Computed values

Compound, Space group, Theory, Remark, Result
CrAl, Pm-3m, r2SCAN, not the ground state, volume of the unit cell (Z = 1) 27.86 Å³
CdBiAsO5, P-1, PBEsol, -, volume of the unit cell (Z = 2) 231.7 Å³; volume per atom 14.48 Å³
WMoP2I2, P-6m2, rev-vdW-DF2, -, volume of the unit cell 122.0 Å³; number of formula units Z 1
Li2PbPH, Cmcm, PBEsol, -, volume of the unit cell (Z = 4) 305.9 Å³
Cu2O3 (copper sesquioxide), R-3c, r2SCAN, -, volume of the unit cell (hexagonal axes) 281.1 Å³; number of atoms in the cell 30
ScRu2Si2, I4/mmm, PBEsol, -, volume of the unit cell (Z = 2) 154.7 Å³; volume per atom 15.47 Å³
KBeAs, P-6m2, PBEsol, -, volume of the unit cell (3 atoms) 66.84 Å³; volume per atom 22.28 Å³
Pd2Cu2InSn, I4mm, PET-OMAD-S (machine-learned potential), -, volume of the unit cell (Z = 2) 195.0 Å³; volume per atom 16.25 Å³
AlSi2HS, P3m1, r2SCAN+rVV10, -, volume of the unit cell (5 atoms) 96.31 Å³; volume per atom 19.26 Å³
AgS2, Pa-3, HSE06, -, volume of the unit cell 239.6 Å³; number of atoms in the cell 12
PtNiRu2, P4/mmm, HSE06, -, volume of the unit cell (Z = 1) 52.40 Å³
ordered Nb3Al0.5In0.5, Pm-3, mBEEF, -, volume of the unit cell 141.2 Å³; number of atoms in the cell 8
ZnSiO3 (zinc metasilicate), R3c, r2SCAN, -, volume of the unit cell (hexagonal axes) 252.8 Å³; number of atoms in the cell 30; volume per atom 8.425 Å³
CaIr2SiGe, I4mm, PET-OMat-S (machine-learned potential), -, volume of the unit cell (10 atoms) 176.2 Å³
NaAg3HfTe4, P-43m, PBEsol, -, volume of the unit cell 279.9 Å³; number of formula units Z 1
CuZn2AlSe4, I-42m, HSE06, -, volume of the unit cell 360.8 Å³; number of atoms in the cell 16
MgMoN2, R-3m, r2SCAN, -, "volume of the unit cell (hexagonal axes, 12 atoms) 118.1 Å³; volume per atom 9.840 Å³"
AuTiF5, C2, r2SCAN, -, volume of the unit cell 427.6 Å³; number of atoms in the cell 28
TiSnF6, Fm-3m, r2SCAN, -, volume of the unit cell 619.2 Å³; number of atoms in the cell 32
P2-type sodium cobalt oxide, -, PBEsol, -, volume of the unit cell 74.90 Å³; number of formula units Z 2; volume per atom 9.362 Å³
FeAl2, Pnma, r2SCAN, -, volume of the unit cell (12 atoms) 158.5 Å³
ullmannite-type PdSbTe, -, r2SCAN, -, volume of the unit cell (Z = 4) 288.7 Å³
Ga4AlBSb6, Cm, PBEsol, -, volume of the unit cell (24 atoms) 640.7 Å³
BiAsO4 (bismuth orthoarsenate), I41/a, HSE06, -, volume of the unit cell 303.1 Å³; number of formula units Z 4; volume per atom 12.63 Å³